Simulation summary

Formula & Space group & Functional & Magnetic moment [μB per atom] \\
\hline
Sc4Sn3 & I-43d & DFT (r2SCAN) & 0.00 \\
Sr2Ca4In3N3 & Cmcm & r2SCAN+rVV10 & 0.00 \\
La5Si3 & I4/mcm & DFT (PBE) & 0.00 \\
AgSnY & P63mc & DFT (r2SCAN) & 0.00 \\